{"compound": "Nb3As", "space_group": "Pm-3n", "method": "PBEsol+DMFT", "γ [mJ/(mol K²)]": 4.072}